Simulation summary

orthorhombic lithium calcium antimonide (LiCaSb) (Pnma, orthorhombic) was studied in r²SCAN, where its magnitude of the Ca quadrupole coupling constant equals 1.03 MHz, its highest ν_NQR(Ca) equals 0.219 MHz, its EFG V_zz (Sb) equals 4.77 ×10²¹ V/m², its asymmetry parameter of the electric field gradient at Sb equals 0.20, its magnitude of the Sb quadrupole coupling constant equals 62.6 MHz and its highest ν_NQR(Sb) equals 18.6 MHz.